Calculated properties

Within HSE06 + SOC, electrons in the conduction band of guanajuatite (dibismuth triselenide) is found to have a S (300 K, doping 1e+18 cm⁻³) of -487 uV/K, a S (300 K, doping 1e+19 cm⁻³) of -291 uV/K, a S (300 K, doping 1e+20 cm⁻³) of -111 uV/K and a S (300 K, doping 1e+21 cm⁻³) of -30 uV/K.

La7Ru2Sn2 (Imm2) was studied in r²SCAN, where its net μ$_{spin}$ (SOC) equals 1.30 μB per formula unit.

amorphous B–Ca–Al–O–N (27.9 at.% B, 17.8 at.% Ca, 2.4 at.% Al, 29 at.% O and 22.8 at.% N) was studied in r2SCAN+rVV10 (remark: a learned potential made the glass), where its longitudinal sound velocity equals 6.12 km/s and its transverse sound speed c$_{T}$ equals 3.13 km/s.

PrMoO$_{4}$Cl (#14) was studied in r2SCAN shifted to the HSE06 gap (remark: 4f levels left out), where its lowest photon energy with direct absorption coefficient α$_{dir}$ ≥ 1 μm⁻¹ equals 4.52 eV, its calculated blueshift of the absorption onset from the bandgap equals 0.48 eV, its lowest photon energy with direct absorption coefficient α$_{dir}$ ≥ 10 μm⁻¹ equals 4.88 eV, its optical absorption coefficient for vertical transitions at a wavelength of 589 nm equals 0.00 per μm and its photovoltaic efficiency limit of a 0.5 μm film from direct optical transitions equals 0.0 %.

MgCoMn$_{3}$O$_{8}$ (#12) was studied in HSE, where its max. abs. magnetic moment per Mn atom (within atomic spheres) equals 3.37 μ_B.

Within r2SCAN + SOC, Sr$_{2}$LaInSe$_{5}$ (#36) is found to have a valence-band spin splitting Δ$_{v}$ of 4 meV, a valence-band spin-splitting constant of 0.23 eV Å, a CB spin splitting of 0.00 meV and a conduction-band spin-splitting constant α of 0.16 eV Å.

Within r2SCAN+rVV10, the (0001) facet of CrSiTe$_{3}$ (chromium silicon tritelluride) (#148) (top layer 3 Te, then Si) is found to have a local magnetic moment of the topmost Cr atoms of 3.20 μ_B.

the (0001) ErCuIn surface (#189) (top layer Er$_{3}$Cu, then Cu$_{2}$In$_{3}$) was studied in r²SCAN, where its E$_{vac}$ − E$_{F}$ equals 3.26 eV.